Calculated properties

compound & symmetry & method & remark & unit-cell volume [Å³] & number of formula units Z \\
\hline
GePtSiTi & Pmc2$_1$, No. 26 & GGA-PBEsol & doubtful: it relaxed to a cell whose proportions differ from the given one's by over 8% & 124.1 & 2 \\
Ge$_5$SSe$_5$Sn & Pm, No. 6 & SCAN+rVV10 & - & 276.0 & 1 \\